First-principles data

Bi(SeO3)Cl (P212121), holes by r²SCAN+SOC (remark: The holes are so heavy that they may hop rather than move in bands, which the calculation assumes) → Seebeck coefficient at 600 K (doping 1e+18 per cm³) 806 μV/K, Seebeck coefficient at 600 K (doping 1e+19 per cm³) 608 μV/K, Seebeck coefficient at 600 K (doping 1e+20 per cm³) 409 μV/K, Seebeck coefficient at 600 K (doping 1e+21 per cm³) 210 μV/K
Sr2CaSe3 (P-3m1), holes by HSE06+SOC → Seebeck coefficient at 600 K (doping 1e+18 per cm³) 580 μV/K, Seebeck coefficient at 600 K (doping 1e+19 per cm³) 383 μV/K, Seebeck coefficient at 600 K (doping 1e+20 per cm³) 194 μV/K
monoclinic CoSb2, free holes by r²SCAN+SOC (remark: The undoped crystal's own electrons and holes change the coefficient by 10 μV/K or more up to 10²⁰ per cm³ at 300 K, up to 10²⁰ at 600 K and up to 10²¹ at 900 K, and the second set's often at heavier doping and lower temperature too. Those values, of which some even have their sign reversed, hang on the overlap, and on giving electrons and holes the same relaxation time. HSE06 gives these bands no gap) → Seebeck coefficient at 600 K (doping 1e+18 per cm³) -1 μV/K, Seebeck coefficient at 600 K (doping 1e+19 per cm³) 1 μV/K, Seebeck coefficient at 600 K (doping 1e+20 per cm³) 21 μV/K, Seebeck coefficient at 600 K (doping 1e+21 per cm³) 48 μV/K
RbErS2 (No. 166), free holes by r²SCAN+SOC → Seebeck coefficient at 600 K (doping 1e+18 per cm³) 633 μV/K, Seebeck coefficient at 600 K (doping 1e+19 per cm³) 436 μV/K, Seebeck coefficient at 600 K (doping 1e+20 per cm³) 250 μV/K, Seebeck coefficient at 600 K (doping 1e+21 per cm³) 101 μV/K